Simulation summary

DFT-HSE06 predicts that a Sr-on-Sc antisite defect in SrSc2(SeO3)4 [P-1, No. 2] (on the 1e position, fractional coordinates 0.5, 0.5, 0) (remark: further charges may be stable) has a (+/0) charge transition level above the VBM of 0.60 eV, a donor ionization energy (+/0) of 5.03 eV, an acceptor ionization energy (0/−) of 0.63 eV and a (0/−) charge transition level below the CBM of 5.00 eV.

DFT-PBEsol predicts that Mo substituting for Ru (site 2 of 3) in Ru5NiAl6 [P4/mmm] (1 in 20) has a DOS near E_F (about ±0.4 eV) of 0.615 states/eV per atom.

DFT-r2SCAN predicts that Hf6Zn6N [Fd-3m, No. 227] has a μ_0M of 0.072 T and a spin polarization ratio at the Fermi level of 22 %.

r2SCAN+D3(BJ) predicts that H3SBr [R3m, No. 160] (-1.5% axial strain in the [1-100] direction) (remark: doubtful: it relaxed to a cell whose proportions differ from the given one's by over 8%) has a softest optical mode frequency at q = 0 (negative if unstable) of 116.3 1/cm.